Calculations on hexagonal B1 Na1 Pt3 (P6/mmm) with r2SCAN yield a cell volume (Z = 2) of 148.1 Å³. Calculations on orthorhombic Ge1 Si1 (Pmm2) with PBE yield a cell volume of 264.6 Å³ and a number of formula units Z of 6.